trigonal ordered MoSe1.25Te0.75 in P3m1 was studied in PBE+D3(BJ), where its conventional cell volume equals 255.5 Å³, its number of atoms in the cell equals 12 and its volume per atom equals 21.29 Å³.
Within DFT-LDA, tetragonal CoTaGe2 in P4/nmm is found to have a unit cell volume (8 atoms) of 112.5 Å³ and a volume per atom of 14.06 Å³.
Mg2CdGa2Sb2Se3 in Imm2 was studied in r2SCAN meta-GGA, where its volume of the unit cell equals 561.2 Å³ and its number of atoms in the cell equals 20.
Within DFT-LDA, half-Heusler lithium zinc antimonide is found to have a unit cell volume of 239.5 Å³ and a number of atoms in the cell of 12.
Li3MgRu4Zn4 in Cm was studied in r2SCAN meta-GGA, where its unit-cell volume equals 323.5 Å³, its number of formula units Z equals 2 and its volume per atom equals 13.48 Å³.
monoclinic InNi2Sb in P21 was studied in MACE-MPA-0 (machine-learned potential), where its volume of the unit cell (8 atoms) equals 133.4 Å³.
Within r2SCAN meta-GGA, Os2B3 in P63/mmc is found to have a conventional cell volume (Z = 2) of 95.60 Å³.
Within DFT-LDA, rhombohedral Y4SeTe2 in R-3m is found to have a unit cell volume (hexagonal axes) of 566.7 Å³, a number of formula units Z of 3 and a volume per atom of 26.99 Å³.